Computed values

compound & space group & theory & result \\
\hline
LaNi₃Ga₄ & P4/mmm & r2SCAN & ε″ (interband, 0.5 eV) 98; ε″ (interband, 0.75 eV) 43; ε″ (interband, 1 eV) 33; ε″ (interband, 1.25 eV) 23; ε″ (interband, 1.5 eV) 19; ε″ (interband, 2 eV) 15 \\
V₄CuAuC₂ & P6̄m2 & r2SCAN & ε″ (interband, 0.5 eV) 51; ε″ (interband, 0.75 eV) 39; ε″ (interband, 1 eV) 49; ε″ (interband, 1.25 eV) 34; ε″ (interband, 1.5 eV) 28; ε″ (interband, 2 eV) 28 \\
La₃Rh₃Bi₄ & I4̄3d & r2SCAN+rVV10 & ε″ (interband, 3 eV) 14; ε″ (interband, 5 eV) 10 \\
Ti₄TaMn₅ & P4/mmm & r2SCAN & ε″ (interband, 3 eV) 23; ε″ (interband, 5 eV) 13 \\